Computed values

At the HSE06 level, a tin-for-hafnium substitution next to a magnesium-for-hafnium substitution in monoclinic HfO₂ (space group P2₁/c) (remark: the host may rearrange around Mg_Hf–Sn_Hf(+2)) shows a defect magnetic moment μ in the q = +2 state of 2 μ_B.
According to HSE06, a germanium-for-zirconium substitution next to a gallium-for-zirconium substitution in monoclinic ZrO₂ (remark: a level of Ga_Zr–Ge_Zr may be missing) has a defect magnetic moment μ in the q = 0 state of 1 μ_B, a defect magnetic moment μ in the q = -1 state of 0 μ_B and a defect magnetic moment μ in the q = -3 state of 0 μ_B.
According to HSE06, Al on Si's site next to interstitial F in 4H-SiC (space group P63mc) has a defect magnetic moment μ in the q = 0 state of 0 μ_B and a defect magnetic moment μ in the q = -2 state of 0 μ_B.
At the HSE06 level, a silicon-for-germanium substitution next to a fluorine-for-oxygen substitution in rutile GeO₂ shows a defect magnetic moment μ in the q = +1 state of 0 μ_B.
At the HSE06 level, Cu on Zn's site next to S on O's site in wurtzite ZnO (space group P63mc) (remark: Cu_Zn–S_O can rearrange into a lower defect) shows a defect magnetic moment μ in the q = +2 state of 1 μ_B, a defect magnetic moment μ in the q = +1 state of 2 μ_B and a defect magnetic moment μ in the q = 0 state of 1 μ_B.
According to HSE06, the germanium vacancy in zincblende SiGe (space group F-43m) (atomically ordered alloy) (remark: v_Ge(0) can rearrange into a lower defect) has a defect magnetic moment μ in the q = 0 state of 0 μ_B.
According to HSE06, B on Si's site next to N on O's site in HfSiO4 (space group I41/amd) has a defect magnetic moment μ in the q = +3 state of 1 μ_B, a defect magnetic moment μ in the q = -1 state of 1 μ_B and a defect magnetic moment μ in the q = -2 state of 0 μ_B.
At the HSE06 level, a nitrogen-for-phosphorus substitution in zincblende GaP shows a defect magnetic moment μ in the q = 0 state of 0 μ_B.
At the HSE06 level, Si on In's site next to a vacancy of P in zinc-blende InP (space group F-43m) shows a defect magnetic moment μ in the q = +3 state of 1 μ_B, a defect magnetic moment μ in the q = +2 state of 0 μ_B, a defect magnetic moment μ in the q = +1 state of 1 μ_B and a defect magnetic moment μ in the q = 0 state of 0 μ_B.